DFT results

Q: What does r²SCAN+rVV10 give for Ba2Pd4PtBi3 (P-4m2)?
A: The spectral width of the hyperbolic regime is 0.00 eV and the mean imaginary part of the interband dielectric function from 800 to 2500 nm is 26.

Q: What does DFT-r2SCAN give for Y2Al (P6_3/mmc)?
A: The spectral width of the hyperbolic regime is 0.00 eV and the mean imaginary part of the interband dielectric function from 800 to 2500 nm is 26.

Task: estimate the DFT-r2SCAN result for Mg2Ag8Au (C2/m).
Answer: spectral width of the hyperbolic regime 0.00 eV and mean imaginary part of the interband dielectric function from 800 to 2500 nm 31

Q: What does DFT-r2SCAN give for NiPt2Zn4 (R-3m)?
A: The spectral width of the hyperbolic regime is 0.00 eV and the mean imaginary part of the interband dielectric function from 800 to 2500 nm is 38.